{"compound": "AgPaSe3", "space_group": "Cmcm", "system": "temperature: 300", "method": "a constant relaxation time in r²SCAN with spin-orbit coupling", "Seebeck coefficient α (no doping, 300 K) [μV/K]": 106}